Calculated properties

hybrid DFT (HSE06) predicts that diffusion of Si-site In via Si vacancies in diamond-cubic Si (Fd3̄m) (q=0, unpaired electrons: 1) has a migration barrier (in all three dimensions) of 2.45 eV.
RPA+ on r2SCAN's orbitals predicts that migration of the Na interstitial in bixbyite O₃Sc₂ (q=+1) (remark: this method missed its lab check) has a migration barrier (in all three dimensions) of 1.63 eV.